DFT results

strontium zincate (SrZnO2) (R-3m, #166)
functional: DFT (r2SCAN)
cell volume (hexagonal axes, 12 atoms): 226.7 Å³

Pt2P (platinum phosphide) (P4/nmm, #129)
functional: DFT (PBE)
cell volume: 94.83 Å³
number of formula units Z: 2
volume per atom: 15.80 Å³

intermetallic MgIn (P4/mmm, #123)
functional: DFT-LDA
cell volume (2 atoms): 43.08 Å³

zinc-blende AlP (F-43m)
functional: MACE-MPA-0 (machine-learned potential)
cell volume: 165.4 Å³
number of atoms in the cell: 8
volume per atom: 20.68 Å³

V2WSiGe5 (P1, #1)
functional: hybrid DFT (HSE06)
cell volume: 127.5 Å³
number of atoms in the cell: 9
volume per atom: 14.17 Å³

Li2YInSeS3 (Pm)
functional: DFT (r2SCAN)
cell volume (Z = 1): 162.7 Å³

Ti2VSi2 (titanium vanadium silicide) (P4/mbm, #127)
functional: DFT (r2SCAN)
cell volume (Z = 2): 144.6 Å³

RuAl (P213)
functional: DFT (PBEsol)
cell volume (Z = 4): 109.8 Å³

HgMnSSe (Cm, #8)
functional: hybrid DFT (HSE06)
cell volume: 415.2 Å³
number of atoms in the cell: 16

Ti8C4Bi (C2/m)
functional: DFT (r2SCAN)
cell volume: 361.1 Å³
number of formula units Z: 2

zinc-blende GaAs (F-43m)
functional: PBEsol+D3(BJ)
cell volume (8 atoms): 176.3 Å³
volume per atom: 22.03 Å³

intermetallic HfTiNbGa (Cmm2, #35)
functional: DFT (PBEsol)
cell volume: 139.0 Å³
number of atoms in the cell: 8
volume per atom: 17.38 Å³

AuAlTe2 (gold aluminum telluride) (P3m1, #156)
functional: BLYP
cell volume (4 atoms): 141.9 Å³

Ca2RuN2 (calcium ruthenium nitride) (I4/mmm, #139)
functional: PET-MAD-S 1.6 (machine-learned potential)
cell volume: 159.3 Å³
number of atoms in the cell: 10
volume per atom: 15.93 Å³

intermetallic In7Zn5 (Pmm2, #25)
functional: DFT (r2SCAN)
cell volume (12 atoms): 256.1 Å³

ZnPb2Br5Cl (Cm, #8)
functional: DFT (r2SCAN)
cell volume: 559.5 Å³
number of atoms in the cell: 18